Simulation summary

crystal & symmetry & method & mass of Cu taken up in step 1 relative to initial sample mass [%] \\
\hline
Y$_4$AlN$_3$ & P6$_3$/mmc & r2SCAN & 15.0 \\